Simulation summary

Sn₂GaMn₆Si₃ (#65), at 8 gigapascals
functional: PBEsol+DMFT
γ: 69.12 mJ/(mol K²)

AuPd₂Mn₃ (#123)
functional: r²SCAN
E_above_hull: 22 meV atom⁻¹
E_coh per atom: 4.01 eV atom⁻¹
total DOS at the Fermi energy: 0.24 per eV per atom
γ_band: 3.48 mJ/(mol K²)
volumetric mass density: 10.41 g/cm3
E_form (SOC): -0.461 eV atom⁻¹

In₂ZnNi₉ (#123)
functional: PBEsol+DMFT
γ: 92.81 mJ/(mol K²)

G-phase Ni₁₆Zr₆Ge₇
functional: r²SCAN
lattice vibrational entropy at 50 K: 49 J/(mol K)
lattice vibrational entropy at 100 K: 238 J/(mol K)
lattice vibrational entropy at 200 K: 606 J/(mol K)
lattice vibrational entropy at 298 K: 864 J/(mol K)
lattice vibrational entropy at 600 K: 1351 J/(mol K)
lattice vibrational entropy at 1000 K: 1717 J/(mol K)

Al₁₁Mn₁₃Cu₄Te₃₂ (#81)
functional: a learned potential, quasi-harmonic to first order, at constant pressure, without any electrons' part, on a structure that the potential relaxed and DFT didn't
constant-pressure heat capacity at 300 K from a machine-learning potential: 1422 J/(mol K)

Cu₅Ni (#12)
functional: PBEsol+DMFT
γ: 7.782 mJ/(mol K²)

Ni₇LuCa₂P₃ (#119)
functional: PBEsol+DMFT
γ: 18.97 mJ/(mol K²)

Ti₂PSe₂ (#12)
functional: PBEsol+DMFT
γ: 5.745 mJ/(mol K²)

Mn₁₂Er (#119)
functional: r²SCAN
E_above_hull: 16 meV atom⁻¹
total DOS at the Fermi energy: 0.34 per eV per atom
γ_band: 10.5 mJ/(mol K²)
volumetric mass density: 6.69 g/cm3
net non-4f magnetic moment: 0.00 μB per formula unit

Pt₆Ba₂SiP (#166)
functional: r²SCAN
E_above_hull: 15 meV atom⁻¹
E_coh per atom: 5.52 eV atom⁻¹
total DOS at the Fermi energy: 0.37 per eV per atom
γ_band: 8.7 mJ/(mol K²)
volumetric mass density: 12.18 g/cm3
E_form (SOC): -0.852 eV atom⁻¹

PdNi₂Zr (#123)
functional: r²SCAN
E_above_hull: 74 meV atom⁻¹
E_coh per atom: 5.28 eV atom⁻¹
total DOS at the Fermi energy: 0.36 per eV per atom
γ_band: 3.36 mJ/(mol K²)
volumetric mass density: 9.38 g/cm3

Mg2Ir5BeB2 (P4/mbm)
functional: r²SCAN
E_above_hull: 0.0 meV atom⁻¹
E_coh per atom: 6.08 eV atom⁻¹
total DOS at the Fermi energy: 0.35 per eV per atom
γ_band: 8.3 mJ/(mol K²)
volumetric mass density: 14.15 g/cm3
E_form (SOC): -0.538 eV atom⁻¹